Computed values

Formula	Functional	Remark	Result
Au(111) on MgSiN2(010) (β-NaFeO2 structure)	r2SCAN+rVV10	this method failed its lab check	W_sep 1.24 J/m2; W_adh (upper limit 2 × metal surface energy) 1.24 J/m2; contact angle 89 deg
Pmmn CuTe(001) on Cmc21 Bi2SiO5(100)	r2SCAN+rVV10	this method failed a lab check: work of separation	W_sep 0.26 J/m2
P-4m2 InGaSb2(001) [zincblende (100)] on a P2_1/c TaON(11-1) substrate	r2SCAN+rVV10	-	W_sep 0.604 J/m2; minimum interfacial distance 1.92 Å; interface dipole 0.314 eV
Pm-3m RuAl(110) on Pm-3m NiAl(110), fit 2	r2SCAN+rVV10	-	W_sep 4.18 J/m2; minimum interfacial distance 2.50 Å; V_CPD -0.0298 eV
Au(111) on top of BeO(11−20)	r2SCAN+rVV10	this method failed a lab check: a work of adhesion's change between two substrates	W_sep 0.49 J/m2; W_adh (upper limit 2 × metal surface energy) 0.49 J/m2; contact angle 127 deg
Pm-3m SmRh(110) on R-3m RbDyO2(10-14)	r2SCAN+rVV10	this method failed a lab check: work of separation	W_sep 1.19 J/m2
I-42d ZnGeAs2(110) on a F-43m CuBr(110) substrate	r2SCAN+rVV10	-	W_sep 0.85 J/m2; minimum distance across the interface 2.28 Å; interface dipole -0.11 eV
TiN(001) on N-ended TaN(10−12) (tungsten carbide structure)	r2SCAN+rVV10	-	W_sep 1.51 J/m2; W_adh (upper limit 2 × metal surface energy) 1.51 J/m2; contact angle 98.7 deg; interfacial distance 1.94 Å
Pnnm RuP2(101) on a P4/nmm BaZrN2(001) substrate	r2SCAN+rVV10	-	W_sep 0.847 J/m2; minimum interfacial distance 3.34 Å; interface dipole 2.56 eV
P-3m1 PtSe2(0001) on a P4/nmm BiOF(001) substrate	r2SCAN+rVV10	this method failed a lab check: work of separation	W_sep 0.334 J/m2
Cmc2_1 Ca3Ti2O7(100) on a Fm-3m Rb2Se(110) substrate, lattice match 2	r2SCAN+rVV10	-	W_sep 0.364 J/m2; minimum interfacial distance 2.93 Å; interface dipole 0.226 eV
Fm-3m Fe3Si(110) on F-43m AlAs(110)	r2SCAN+rVV10	this method failed a lab check: work of separation	W_sep 2.33 J/m2
P-4m2 Si3Ge(110) [diamond structure (100)] on a P4/nmm WO3(001) substrate	r2SCAN+rVV10	-	W_sep 1.46 J/m2; minimum interfacial distance 1.66 Å
P-3m1 Co2AlSi2(01-11) on an I4mm Pb2ZrTiO6(110) [perovskite (100)] substrate	r2SCAN+rVV10	this method failed a lab check: work of separation	W_sep 1.51 J/m2
P4/nmm TaMoN(001) on F-43m ErNiSb(100)	r2SCAN+rVV10	this method failed a lab check: work of separation	W_sep 1.74 J/m2
Ir(111) on top of corundum-type In2O3(0001)	r2SCAN+rVV10	this method failed a lab check: a work of adhesion's change between two substrates	W_sep 1.23 J/m2; W_adh (upper limit 2 × metal surface energy) 1.23 J/m2; contact angle 125 deg